Computed values

1. Hf4O4TeS3 (Pmm2): rev-vdW-DF2 volume of the conventional unit cell 171.9 Å³, number of formula units Z 1
2. PbSrHfZrO6 (F-43m, No. 216): SevenNet-0 (machine-learned potential) volume of the conventional unit cell 582.4 Å³, number of formula units Z 4, volume per atom 14.56 Å³
3. FeTl2F8 (P2_1/c, No. 14): PBE+U volume of the conventional unit cell 336.2 Å³, number of formula units Z 2
4. Sr2PdH4 (I4/mmm, No. 139): hybrid DFT (HSE06) volume of the conventional unit cell (Z = 2) 211.8 Å³, volume per atom 15.13 Å³
5. Au2H2SeS (Cm, No. 8): r2SCAN+D3(BJ) (remark: doubtful: it relaxed to a cell whose proportions differ from the given one's by over 8%) volume of the conventional unit cell 230.4 Å³, number of formula units Z 2
6. CsBi (P4/mmm, No. 123): PET-OMAD-S (machine-learned potential) volume of the conventional unit cell 76.00 Å³, number of formula units Z 1
7. Ca3P2S8 (P-3m1): DFT (r2SCAN) volume of the conventional unit cell (13 atoms) 290.3 Å³
8. Tb4FeGa6Ge6 (Im-3m): DFT (r2SCAN) volume of the conventional unit cell (34 atoms) 634.4 Å³, volume per atom 18.66 Å³
9. Pd3PtS8 (P-3m1): SCAN+rVV10 volume of the conventional unit cell (12 atoms) 220.9 Å³, volume per atom 18.41 Å³
10. Zr3RuOs2 (P-3m1): DFT (r2SCAN) volume of the conventional unit cell 104.8 Å³, number of atoms in the cell 6, volume per atom 17.46 Å³
11. PdSe (F-43m, No. 216): DFT (r2SCAN) volume of the conventional unit cell 180.4 Å³, number of atoms in the cell 8
12. YTaN2O (Ima2, No. 46): DFT (r2SCAN) volume of the conventional unit cell 247.7 Å³, number of formula units Z 4
13. PtGeAs (F-43m, No. 216): DFT (PBE) volume of the conventional unit cell 229.3 Å³, number of atoms in the cell 12, volume per atom 19.11 Å³
14. FeRu3 (C2/m, No. 12): hybrid DFT (HSE06) (remark: not the ground state) volume of the conventional unit cell (Z = 2) 106.9 Å³, volume per atom 13.37 Å³
15. LaRe3Si2 (P6/mmm, No. 191): SevenNet-l3i5 (machine-learned potential) (remark: doubtful: it relaxed to a cell whose proportions differ from the given one's by over 8%) volume of the conventional unit cell 106.3 Å³, number of atoms in the cell 6
16. Rb2Ra2O3 (C2/m, No. 12): hybrid DFT (HSE06) volume of the conventional unit cell (14 atoms) 382.2 Å³, volume per atom 27.30 Å³
17. Ga4O5F2 (C2/m, No. 12): rev-vdW-DF2 volume of the conventional unit cell (Z = 4) 481.4 Å³
18. C14 ScMn2 (P63/mmc): MACE-MPA-0 (a learned potential that was trained on PBE), at its own relaxed structure and not DFT's volume of the conventional unit cell (12 atoms) 169.6 Å³
19. Ba2La3Cr3Ti2O15 (Cmmm, No. 65): r2SCAN+U volume of the conventional unit cell 605.0 Å³, number of formula units Z 2
20. Ta5Pt (Cmmm): hybrid DFT (HSE06) volume of the conventional unit cell 208.5 Å³, number of atoms in the cell 12
21. NbNi2Al5 (I4/mmm): DFT (r2SCAN) volume of the conventional unit cell (16 atoms) 220.7 Å³
22. Li2BiCl5 (I4/m, No. 87): DFT (PBE) volume of the conventional unit cell (16 atoms) 413.9 Å³
23. Ag2MgO2 (P-1): DFT (r2SCAN) volume of the conventional unit cell 1123 Å³, number of formula units Z 16
24. NaFe2Sb2 (I4/mmm): SevenNet-l3i5 (machine-learned potential) volume of the conventional unit cell 214.7 Å³, number of formula units Z 2, volume per atom 21.47 Å³
25. Pb2SrHf2O7 (I4/mmm, No. 139): DFT (r2SCAN) volume of the conventional unit cell (24 atoms) 355.7 Å³
26. CaYCuZn (F-43m, No. 216): r2SCAN+rVV10 volume of the conventional unit cell (16 atoms) 350.2 Å³
27. ordered InP0.6As0.4 (R3m, No. 160): SevenNet-0 (machine-learned potential) volume of the conventional unit cell (hexagonal axes) 827.9 Å³, number of atoms in the cell 30
28. ScAl2N3 (Amm2, No. 38): DFT (r2SCAN) volume of the conventional unit cell (Z = 4) 264.9 Å³
29. BiCuO2 (P21/m): optB86b-vdW volume of the conventional unit cell 129.9 Å³, number of atoms in the cell 8
30. KCuFeO2F2 (P4/nmm, No. 129): r2SCAN+U volume of the conventional unit cell (14 atoms) 181.2 Å³
31. CsYPuBr6 (P-31c, No. 163): r2SCAN+rVV10 volume of the conventional unit cell (Z = 2) 738.2 Å³
32. rock-salt LaSb (Fm-3m): r2SCAN0 volume of the conventional unit cell (8 atoms) 281.4 Å³